DFT results

According to r2SCAN, Sc₆N₅ (#12) has a density of 4.09 g/cm3, an energy relative to the most stable decomposition products of -18 meV atom⁻¹, an energy of cohesion of 6.37 eV per atom and a N(EF) of 0.20 per eV per atom.
According to r2SCAN, Sm₃Rh₄As₄ (#71) has a density of 9.16 g/cm3, an energy relative to the most stable decomposition products of 26 meV atom⁻¹ and a N(EF) of 0.33 per eV per atom.
At the r²SCAN+rVV10 level, a-Hf₂₆.₁Lu₁₄.₇O₂₉.₆N₂₉.₆ (remark: a learned potential made the glass) shows a density of 9.85 g/cm3.
According to r2SCAN, amorphous Cu-Zr alloy (29 at.% Zr, balance Cu) (remark: a learned potential made the glass) has a density of 7.98 g/cm3.
According to r2SCAN, Na₂UF₈ (#139) has a density of 4.58 g/cm3, an energy relative to the most stable decomposition products of -55 meV atom⁻¹ and an energy of cohesion of 4.68 eV per atom.
According to HSE06+D3, SmPdH₃ (#63) has a density of 8.33 g/cm3 and an energy relative to the most stable decomposition products of 47 meV atom⁻¹.
According to r²SCAN+rVV10, KCu₂NbS₄ (#40) has a density of 3.53 g/cm3, an energy relative to the most stable decomposition products of -10 meV atom⁻¹ and an energy of cohesion of 4.51 eV per atom.
At the r2SCAN level, Cu₃InO₆ (#206) shows a density of 6.15 g/cm3, an energy of cohesion of 3.89 eV per atom and a N(EF) of 0.596 per eV per atom.
According to r2SCAN, Ag4Ga (I-42m) has a density of 8.942 g/cm3, an average nearest-neighbor distance of 2.575 Å, a unit cell dimension a of 5.538 Å, a c-axis length of 6.069 Å and an average distance from the Ag site to its 11 nearest neighbors of 2.952 Å.
According to r2SCAN, TiMo (#221) has a density of 7.62 g/cm3, an energy relative to the most stable decomposition products of 115 meV atom⁻¹, an energy of cohesion of 5.16 eV per atom and a N(EF) of 1.81 per eV per atom.
According to r²SCAN+U, MnMoF₆ (#148) has a density of 3.90 g/cm3.
At the r2SCAN level, ZnAl₂B₂ON₄ (#4) shows a density of 3.72 g/cm3, an energy relative to the most stable decomposition products of 131 meV atom⁻¹ and an energy of cohesion of 5.73 eV per atom.
According to r2SCAN, TaV2Al (Fm-3m) has a density of 8.32 g/cm3 and an energy of cohesion of 5.54 eV per atom.
At the r²SCAN+U level, FePO₄ (#82) shows a density of 2.51 g/cm3 and an energy relative to the most stable decomposition products of 28 meV atom⁻¹. Measurements on FePO4 (phase not stated) find a density of 3.04 g/cm³.
According to r2SCAN, NiAuSb₂ (#164) has a density of 10.18 g/cm3, an energy relative to the most stable decomposition products of 12 meV atom⁻¹, an energy of cohesion of 3.43 eV per atom and a N(EF) of 0.40 per eV per atom.
According to r2SCAN, Ba₂EuReO₆ (#225) has a density of 7.66 g/cm3.